MnGeP2 chalcopyrite / r2SCAN+D3 (remark: D3 may have made this false) / site-resolved spin magnetic moment of Mn 3.86 μB